r²SCAN predicts that LiBe6 [R-3] (spin-orbit: if heavy) has a logarithmic moment ω<sub>log</sub> of the Eliashberg spectral function at the r2SCAN level, after any spin-orbit correction of 41.8 meV, a clean-limit London penetration depth (r2SCAN, with any spin-orbit correction) of 32 nm, a ξ<sub>clean</sub> (r²SCAN, incl. spin-orbit coupling correction, if any) of 2233 nm and a r2SCAN λ⟨ω²⟩ with spin-orbit correction where applied of 1105 meV².
r²SCAN gives tetragonal Ti<sub>3</sub>NbN<sub>4</sub> [#139] (spin-orbit: if heavy) a logarithmic moment ω<sub>log</sub> of the Eliashberg spectral function at the r2SCAN level, after any spin-orbit correction of 25.6 meV, a clean-limit London penetration depth (r2SCAN, with any spin-orbit correction) of 36 nm, a ξ<sub>clean</sub> (r²SCAN, incl. spin-orbit coupling correction, if any) of 19 nm, a superconducting gap variation across the Fermi surface (r2SCAN, SOC-corrected where applicable) of 36 % and a r2SCAN λ⟨ω²⟩ with spin-orbit correction where applied of 1319 meV².
r²SCAN predicts that rhombohedral Ag<sub>3</sub>Al<sub>5</sub> [#160] (spin-orbit: if heavy) has a logarithmic moment ω<sub>log</sub> of the Eliashberg spectral function at the r2SCAN level, after any spin-orbit correction of 20.3 meV and a r2SCAN λ⟨ω²⟩ with spin-orbit correction where applied of 225 meV².